Q: What does HSEsol give for Fe2Zn2Ge [P-3m1, no. 164]?
A: The volume of the unit cell (5 atoms) is 74.27 Å³.

Q: What does r2SCAN+rVV10 give for FeCN3H6S2 [C2/m, no. 12]?
A: The unit cell volume is 614.6 Å³ and the number of formula units Z is 4.

Task: estimate the DFT (LDA) result for rock salt HfN.
Answer: volume of the unit cell 89.04 Å³ and number of atoms in the cell 8

Task: estimate the DFT-PBEsol result for Ba2NiAl [R3m, no. 160].
Answer: unit cell volume (hexagonal axes, Z = 3) 416.3 Å³ and volume per atom 34.69 Å³

Task: estimate the DFT-r2SCAN result for BaRhPd2In4 [R-3m, no. 166].
Answer: cell volume (hexagonal axes, 24 atoms) 557.8 Å³ and volume per atom 23.24 Å³

Q: What does DFT (LDA) give for AgSbSe2 [P3m1, no. 156]?
A: The unit cell volume is 112.0 Å³ and the number of atoms in the cell is 4.

Q: What does DFT-r2SCAN give for GaAl2P2As [Imm2]?
A: The unit cell volume (Z = 2) is 254.2 Å³.

Q: What does PET-OMAD-S+D3(BJ) (machine-learned potential) give for YSc2In2N5 [Imm2, no. 44]?
A: The unit cell volume is 241.0 Å³ and the number of atoms in the cell is 20.

Q: What does vdW-DF2 give for Pb4HgS2Se3 [R3m, no. 160]?
A: The unit cell volume (hexagonal axes, Z = 3) is 1175 Å³ and the volume per atom is 39.16 Å³.

Task: estimate the r2SCAN+U result for FeO [P321, no. 150].
Answer: cell volume 121.8 Å³, number of atoms in the cell 12 and volume per atom 10.15 Å³

Q: What does DFT-r2SCAN give for CaNi2B2 [C2/c]?
A: The unit cell volume is 242.2 Å³ and the number of formula units Z is 4.

Task: estimate the rigid-ion Morse (force field) result for Mg3Zn5O8 [Pm, no. 6].
Answer: unit cell volume 188.7 Å³, number of formula units Z 1 and volume per atom 11.79 Å³

Q: What does PET-OMat-S (machine-learned potential) give for InAu2Bi [Pmma, no. 51]?
A: The volume of the conventional unit cell is 200.8 Å³, the number of atoms in the cell is 8 and the volume per atom is 25.10 Å³.

Q: What does PBE+D3 give for SrPbCuO3 [Imm2, no. 44]?
A: The unit cell volume is 182.8 Å³, the number of atoms in the cell is 12 and the volume per atom is 15.23 Å³.

Q: What does DFT-PBE give for CrSbSe [P213, no. 198]?
A: The unit-cell volume is 261.1 Å³ and the number of atoms in the cell is 12.

Task: estimate the DFT-r2SCAN result for half-Heusler HfCoBi.
Answer: unit-cell volume (12 atoms) 231.9 Å³ and volume per atom 19.33 Å³